Compound	Symmetry	System	Theory	Remark	Result
As2 Ga4 In1 Sb3	R3m	+1.5% [0001] uniaxial strain, lateral dimensions fixed	PBEsol	without LO-TO splitting	highest optical phonon frequency at Γ 243 cm^-1
Zr2InN(0001) [P63/mmc]/BaS3(001) [P-421m] junction	-	-	r2SCAN+rVV10	this method failed a lab check: work of separation	work per unit area to separate the interface into two free surfaces 4.16 J/m^2
Ga2 Mg1 N4 Sn1	I-42m	-	r2SCANh	-	calculated smallest direct gap 2.307 eV
Ga1 Ge2 Pd8	C2/m	-	r2SCAN	-	average net Bader charge per Pd atom -0.22 e; average net Bader charge per Ga atom 0.64 e; average net Bader charge per Ge atom 0.54 e